Within r2SCAN+rVV10, K2 Mn1 Po2 in #72 is found to have an energy above hull of 0.0 meV/atom, a cohesive energy of 2.91 eV/atom, a density of 4.83 g/cm³ and a formation energy with spin-orbit coupling of -0.787 eV/atom.
Cl6 Ir1 Na1 Tl2 in #225 was studied in r2SCAN+rVV10, where its energy above hull equals 22 meV/atom, its cohesive energy equals 3.35 eV/atom, its density equals 5.62 g/cm³ and its formation energy with spin-orbit coupling equals -1.189 eV/atom.
Pb2Y2O7 in Fd-3m was studied in DFT-r2SCAN, where its energy above hull equals 0.0 meV/atom, its cohesive energy equals 5.39 eV/atom, its density equals 7.71 g/cm³ and its formation energy with spin-orbit coupling equals -2.276 eV/atom.
Pr4O4(AsO4)Br in P42/m was studied in DFT-r2SCAN (remark: 4f levels left out), where its energy above hull equals 0.0 meV/atom and its density equals 5.96 g/cm³.
ordered Mg<sub>0.75</sub>Cd<sub>0.25</sub>S in #215 was studied in DFT-r2SCAN, where its energy above hull equals 24 meV/atom, its cohesive energy equals 3.69 eV/atom and its density equals 2.79 g/cm³.
Dy1 Nb1 O4 in #88 was studied in DFT-r2SCAN (remark: 4f levels left out), where its energy above hull equals 0.0 meV/atom and its density equals 7.18 g/cm³.
Within DFT-r2SCAN, orthorhombic ZnGeN2 in Pna21 is found to have an energy above hull of 0.0 meV/atom, a cohesive energy of 4.07 eV/atom and a density of 6.07 g/cm³.
C<sub>13</sub>H<sub>11</sub>N<sub>3</sub>O<sub>2</sub> in #2 was studied in r2SCAN+rVV10, where its energy above hull equals 202 meV/atom, its cohesive energy equals 5.18 eV/atom and its density equals 1.49 g/cm³.
Cd1 Cl6 Cs3 K1 in #167 was studied in r2SCAN+rVV10, where its energy above hull equals 0.0 meV/atom, its cohesive energy equals 3.26 eV/atom and its density equals 3.45 g/cm³.
Br8 Hg2 Re1 in #12 was studied in r2SCAN+rVV10, where its energy above hull equals 16 meV/atom, its cohesive energy equals 2.40 eV/atom, its density equals 6.07 g/cm³ and its formation energy with spin-orbit coupling equals -0.447 eV/atom.
Br6 In1 Np1 Rb2 in #14 was studied in r2SCAN+rVV10, where its energy above hull equals 52 meV/atom, its cohesive energy equals 3.52 eV/atom, its density equals 4.45 g/cm³ and its formation energy with spin-orbit coupling equals -1.686 eV/atom.
Al1 Cd1 Cl4 in #2 was studied in r2SCAN+rVV10, where its energy above hull equals 12 meV/atom, its cohesive energy equals 3.30 eV/atom and its density equals 2.92 g/cm³.